DFT results

Compound	Space group	Theory	Remark	Result
CrZr3(P2O7)4	#1	r²SCAN	-	unit cell volume 570.0 Å³; number of atoms in the cell 40
Hf2NiSn	P21/m	r²SCAN	-	unit cell volume (8 atoms) 155.5 Å³
Au2Al	#194	SevenNet-l3i5 (machine-learned potential)	-	volume of the conventional unit cell (6 atoms) 102.5 Å³; volume per atom 17.09 Å³
Sc4ZrRh	#123	PBEsol	-	volume of the conventional unit cell 126.5 Å³; number of atoms in the cell 6
ZrTiS2Se2	P2/m	r2SCAN+D3(BJ)	-	volume of the conventional unit cell 133.8 Å³; number of formula units Z 1
Ba2InBi2	#127	r2SCAN+rVV10	-	cell volume (Z = 2) 382.3 Å³; volume per atom 38.23 Å³
Sc3SbTe3	I4132	r2SCAN+rVV10	-	unit-cell volume (Z = 8) 1592 Å³; volume per atom 28.42 Å³
Cr3Co	#223	HSEsol	doubtful	conventional cell volume (8 atoms) 86.32 Å³
AgAu7Ga2Sn2	I4/mmm	r²SCAN	-	conventional cell volume 509.0 Å³; number of atoms in the cell 24
Cd4Se3Te	R-3m	r2SCAN+rVV10	-	unit cell volume (hexagonal axes, 24 atoms) 571.6 Å³
BeAl2P2S	#187	PET-MAD-S 1.6+D3(BJ) (machine-learned potential)	-	volume of the unit cell 110.2 Å³; number of formula units Z 1
In3NSb2	#156	PBEsol	-	volume of the unit cell 164.7 Å³; number of formula units Z 1
AlGe5Bi2	#6	r2SCAN+rVV10	-	cell volume 2053 Å³; number of atoms in the cell 80
Sc2CdGa3	P3m1	r2SCAN+SOC	-	unit cell volume (Z = 1) 112.2 Å³
CdHgZnSe3	Cm	r²SCAN	-	volume of the conventional unit cell 646.7 Å³; number of formula units Z 4
HfGeN2	C2/m	r²SCAN	-	cell volume V 213.1 Å³; number of formula units Z 4